[r²SCAN] MgS4ScY in Imma, no. 74: CV,m at 50 K = 29.4 J/(mol K), CV,m at 100 K = 85.4 J/(mol K), CV,m at 200 K = 140.7 J/(mol K), CV,m at 298 K = 157.5 J/(mol K), CV,m at 600 K = 170.1 J/(mol K), CV,m at 1000 K = 172.9 J/(mol K)
[r²SCAN+U] F6MnV in P-1, no. 2: CV,m at 50 K = 35.2 J/(mol K), CV,m at 100 K = 84.8 J/(mol K), CV,m at 200 K = 141.6 J/(mol K), CV,m at 298 K = 167.2 J/(mol K), CV,m at 600 K = 189.6 J/(mol K), CV,m at 1000 K = 196.0 J/(mol K)
[r²SCAN+U] alpha-MnMoO4-type CrO4V in C2/m, no. 12: CV,m at 50 K = 10.8 J/(mol K), CV,m at 100 K = 37.8 J/(mol K), CV,m at 200 K = 81.6 J/(mol K), CV,m at 298 K = 105.6 J/(mol K), CV,m at 600 K = 134.4 J/(mol K), CV,m at 1000 K = 143.4 J/(mol K)
[r²SCAN] Gd2OSe2 in Pnma, no. 62: CV,m at 50 K = 41.5 J/(mol K), CV,m at 100 K = 79.0 J/(mol K), CV,m at 200 K = 106.0 J/(mol K), CV,m at 298 K = 115.0 J/(mol K), CV,m at 600 K = 122.0 J/(mol K), CV,m at 1000 K = 124.0 J/(mol K)
[r²SCAN+rVV10] AgCuIn2Se4 in I-42m: CV,m at 50 K = 84.8 J/(mol K), CV,m at 100 K = 145.6 J/(mol K), CV,m at 200 K = 182.4 J/(mol K), CV,m at 298 K = 191.2 J/(mol K), CV,m at 600 K = 197.6 J/(mol K), CV,m at 1000 K = 199.2 J/(mol K)
[r²SCAN] Ir3Si in I4/mcm, no. 140: CV,m at 50 K = 26.0 J/(mol K), CV,m at 100 K = 59.2 J/(mol K), CV,m at 200 K = 84.4 J/(mol K), CV,m at 298 K = 92.0 J/(mol K), CV,m at 600 K = 97.6 J/(mol K), CV,m at 1000 K = 99.2 J/(mol K)
[r²SCAN+rVV10] LiS6Ti3 in P-3m1, no. 164: CV,m at 50 K = 33 J/(mol K), CV,m at 100 K = 106 J/(mol K), CV,m at 200 K = 192 J/(mol K), CV,m at 298 K = 221 J/(mol K), CV,m at 600 K = 242 J/(mol K), CV,m at 1000 K = 247 J/(mol K)
[r²SCAN+U+rVV10] CaCl8Mn3 in R-3m, no. 166: CV,m at 50 K = 84 J/(mol K), CV,m at 100 K = 187 J/(mol K), CV,m at 200 K = 262 J/(mol K), CV,m at 298 K = 281 J/(mol K), CV,m at 600 K = 295 J/(mol K), CV,m at 1000 K = 298 J/(mol K)
[r²SCAN] AlO6WY in P-31c, no. 163: CV,m at 50 K = 21.6 J/(mol K), CV,m at 100 K = 58.5 J/(mol K), CV,m at 200 K = 123.3 J/(mol K), CV,m at 298 K = 162.0 J/(mol K), CV,m at 600 K = 204.3 J/(mol K), CV,m at 1000 K = 216.9 J/(mol K)
[r²SCAN+U] MgMnO6Ti2 in R3, no. 146: CV,m at 50 K = 14 J/(mol K), CV,m at 100 K = 60 J/(mol K), CV,m at 200 K = 142 J/(mol K), CV,m at 298 K = 187 J/(mol K), CV,m at 600 K = 230 J/(mol K), CV,m at 1000 K = 242 J/(mol K)
[r²SCAN+rVV10] CsLaTe3Zn in Cmcm, no. 63: CV,m at 50 K = 87.6 J/(mol K), CV,m at 100 K = 126.6 J/(mol K), CV,m at 200 K = 143.4 J/(mol K), CV,m at 298 K = 146.4 J/(mol K), CV,m at 600 K = 148.8 J/(mol K), CV,m at 1000 K = 149.4 J/(mol K)
[r²SCAN+U] Mn2Nb2O9Zn2 in P-3c1, no. 165: CV,m at 50 K = 50 J/(mol K), CV,m at 100 K = 132 J/(mol K), CV,m at 200 K = 240 J/(mol K), CV,m at 298 K = 296 J/(mol K), CV,m at 600 K = 350 J/(mol K), CV,m at 1000 K = 364 J/(mol K)
[r²SCAN] Cu4HfSe4 in I-42m, no. 121: CV,m at 50 K = 88.2 J/(mol K), CV,m at 100 K = 162.0 J/(mol K), CV,m at 200 K = 204.3 J/(mol K), CV,m at 298 K = 215.1 J/(mol K), CV,m at 600 K = 222.3 J/(mol K), CV,m at 1000 K = 223.2 J/(mol K)
[r²SCAN] BiO4Y in P21/c, no. 14: CV,m at 50 K = 20.4 J/(mol K), CV,m at 100 K = 52.8 J/(mol K), CV,m at 200 K = 96.6 J/(mol K), CV,m at 298 K = 118.8 J/(mol K), CV,m at 600 K = 140.4 J/(mol K), CV,m at 1000 K = 146.4 J/(mol K)
[r²SCAN] O10Sc2Si3Sr in P21/m, no. 11: CV,m at 50 K = 30 J/(mol K), CV,m at 100 K = 98 J/(mol K), CV,m at 200 K = 203 J/(mol K), CV,m at 298 K = 267 J/(mol K), CV,m at 600 K = 350 J/(mol K), CV,m at 1000 K = 379 J/(mol K)
[r²SCAN+rVV10] Se7Sn5 in C2/m, no. 12: CV,m at 50 K = 143 J/(mol K), CV,m at 100 K = 236 J/(mol K), CV,m at 200 K = 281 J/(mol K), CV,m at 298 K = 290 J/(mol K), CV,m at 600 K = 298 J/(mol K), CV,m at 1000 K = 299 J/(mol K)
[r²SCAN+rVV10] AcPaS4 in P4/mmm, no. 123: CV,m at 50 K = 42.0 J/(mol K), CV,m at 100 K = 89.4 J/(mol K), CV,m at 200 K = 127.8 J/(mol K), CV,m at 298 K = 139.2 J/(mol K), CV,m at 600 K = 147.0 J/(mol K), CV,m at 1000 K = 148.8 J/(mol K)
[r²SCAN] NaO12Sb3Sr4 in P21/c, no. 14: CV,m at 50 K = 74 J/(mol K), CV,m at 100 K = 190 J/(mol K), CV,m at 200 K = 332 J/(mol K), CV,m at 298 K = 400 J/(mol K), CV,m at 600 K = 468 J/(mol K), CV,m at 1000 K = 488 J/(mol K)
[r²SCAN+rVV10] S2SnSr in P21/c, no. 14: CV,m at 50 K = 34.0 J/(mol K), CV,m at 100 K = 65.6 J/(mol K), CV,m at 200 K = 88.0 J/(mol K), CV,m at 298 K = 94.0 J/(mol K), CV,m at 600 K = 98.4 J/(mol K), CV,m at 1000 K = 99.2 J/(mol K)
[r²SCAN+rVV10] K2AgP in Cmcm: CV,m at 50 K = 43.6 J/(mol K), CV,m at 100 K = 73.6 J/(mol K), CV,m at 200 K = 91.2 J/(mol K), CV,m at 298 K = 95.6 J/(mol K), CV,m at 600 K = 98.8 J/(mol K), CV,m at 1000 K = 99.2 J/(mol K)
[r²SCAN+rVV10] CdK6Te4 in P63mc, no. 186: CV,m at 50 K = 158 J/(mol K), CV,m at 100 K = 233 J/(mol K), CV,m at 200 K = 263 J/(mol K), CV,m at 298 K = 270 J/(mol K), CV,m at 600 K = 273 J/(mol K), CV,m at 1000 K = 274 J/(mol K)
[r²SCAN+rVV10] RbS2Tb in R-3m, no. 166: CV,m at 50 K = 33.6 J/(mol K), CV,m at 100 K = 65.2 J/(mol K), CV,m at 200 K = 88.0 J/(mol K), CV,m at 298 K = 94.0 J/(mol K), CV,m at 600 K = 98.4 J/(mol K), CV,m at 1000 K = 99.2 J/(mol K)
[r²SCAN+rVV10] K4HgSb2 in R-3m: CV,m at 50 K = 107.1 J/(mol K), CV,m at 100 K = 150.5 J/(mol K), CV,m at 200 K = 168.0 J/(mol K), CV,m at 298 K = 171.5 J/(mol K), CV,m at 600 K = 173.6 J/(mol K), CV,m at 1000 K = 174.3 J/(mol K)
[r²SCAN] S6V5 in P-31c, no. 163: CV,m at 50 K = 32 J/(mol K), CV,m at 100 K = 114 J/(mol K), CV,m at 200 K = 210 J/(mol K), CV,m at 298 K = 242 J/(mol K), CV,m at 600 K = 266 J/(mol K), CV,m at 1000 K = 272 J/(mol K)